First-principles data

We ran r2SCAN on Ta3W (No. 63) and found that its N(E_F) is 0.89 per eV per atom.
We ran r2SCAN on CaYIr2Al (Imm2) and found that its L* is 73, its colour parameter a* is 4, its CIELAB b* (+ yellow, − blue) is 4 and its CIELAB chroma C* is 6.
When C12H18BBrN3P (P-1) is calculated with r²SCAN+rVV10, the nearest-neighbour C–Br distance is 1.90 angstrom.
When Lu/Si(110) is calculated with r2SCAN, the interfacial energy σ is -1.47 J/m2.